Computed values

Na3Ag3Zn2NiO6 (P31m)
functional: vdW-DF2
remark: doubtful: the average over energy may be far from the value at the Fermi level itself, and can even change the other way
N(E) within ~0.4 eV of EF: 0.340 states/eV per atom

SrCo3Ge2 (P6/mmm), As substituting for Ge, 1 in 12
functional: r²SCAN+SOC
N(E) within ~0.4 eV of EF: 0.711 states/eV per atom

Ag₃Al intermetallic (Pmmn)
functional: rev-vdW-DF2
N(E) within ~0.4 eV of EF: 0.306 states/eV per atom

RuCo₂Ni₂ intermetallic (C2/m)
functional: HSE06 hybrid DFT
remark: doubtful: the cell isn't fully relaxed
N(E) within ~0.4 eV of EF: 0.438 states/eV per atom
spin polarisation of the electronic states near the Fermi level: -42.88 %
largest single-site spin moment (m_max): 2.036 μB